DFT results

GGA-PBEsol run on ordered Mg0.25Zn0.75Se [I-42m, No. 121] finished: lowest ω_opt(Γ) (< 0 if imaginary) = 68.35 cm⁻¹, ⟨ε∞⟩ = 6.597, lattice thermal conductivity at 300 K, averaged over x, y and z = 11.73 W/(m·K), in-plane (⊥ c) lattice thermal conductivity at 300 K = 11.68 W/(m·K), lattice thermal conductivity κL along c at 300 K = 11.84 W/(m·K), orientation-averaged phonon thermal conductivity at 300 K for isotopically pure material = 12.15 W/(m·K)
GGA-PBEsol run on argutite (germanium oxide), biaxial ε∥ = -1.2%, (001) plane finished: lowest ω_opt(Γ) (< 0 if imaginary) = 142.0 cm⁻¹
GGA-PBEsol run on ordered Zr0.5Ti0.5N [P-6m2, No. 187] finished: lowest ω_opt(Γ) (< 0 if imaginary) = 217.7 cm⁻¹, ab-plane electron-phonon resistivity at 300 K = 23.73 μΩ cm, phonon resistivity ρph parallel to c at T = 300 K = 9.443 μΩ cm, λe-ph = 0.313, electron mean free path at 300 K = 9.929 nm
GGA-PBEsol run on AlNbRu2 [P4/mmm, No. 123] finished: lowest ω_opt(Γ) (< 0 if imaginary) = 156.9 cm⁻¹, ab-plane electron-phonon resistivity at 300 K = 10.46 μΩ cm, phonon resistivity ρph parallel to c at T = 300 K = 29.52 μΩ cm, λe-ph = 0.276, electron mean free path at 300 K = 22.85 nm